{"formula": "AlPS4", "sg": "I222, #23", "xc": "rev-vdW-DF2", "unit cell volume (Z = 2) [Å³]": 291.1}
{"formula": "Cd6Se5Br2", "sg": "I-4m2, #119", "xc": "r2SCAN+D4", "unit cell volume (26 atoms) [Å³]": 772.2}